MACE-MPA-0 (machine-learned potential) run on TaTiCo₆Al₄ (Pmm2, no. 25) finished: volume of the unit cell (12 atoms) = 148.6 Å³, volume per atom = 12.38 Å³
r2SCAN run on SrLu₂SnO₆ (P2₁, no. 4) finished: volume of the unit cell = 263.8 Å³, number of atoms in the cell = 20
r2SCAN run on Al2In4N4SbP (Cm) finished: volume of the unit cell (Z = 2) = 423.6 Å³
r2SCAN run on Cu₂HgSnS₄ (Aem2, no. 39) finished: volume of the unit cell = 690.0 Å³, number of formula units Z = 4
PBEsol run on LaInCdTeSe2 (Pm) finished: volume of the unit cell (Z = 2) = 379.0 Å³
PBEsol run on Mg₂SnTe₃ (Immm, no. 71) finished: volume of the unit cell (12 atoms) = 333.7 Å³
r2SCAN+rVV10 run on Zr₃CO₄ (C2/m, no. 12) finished: volume of the unit cell = 761.0 Å³, number of formula units Z = 8
MACE-MPA-0 (machine-learned potential) run on Pb2TiRuO6 (I4/m) finished: volume of the unit cell = 253.2 Å³, number of formula units Z = 2, volume per atom = 12.66 Å³
LDA run on vacancy-ordered double perovskite rubidium hafnium chloride (Fm-3m, no. 225) finished: volume of the unit cell (Z = 4) = 927.7 Å³, volume per atom = 25.77 Å³
PBEsol run on Fe₇W (Im-3m, no. 229) finished: volume of the unit cell = 183.4 Å³, number of atoms in the cell = 16
r2SCAN+rVV10 run on MoAu3P2 (Cm) finished: volume of the unit cell = 2508 Å³, number of formula units Z = 26, volume per atom = 16.08 Å³
r2SCAN+rVV10 run on VMo₃Sb₄O₄F₃₆ (P1, no. 1) finished: volume of the unit cell = 672.5 Å³, number of atoms in the cell = 48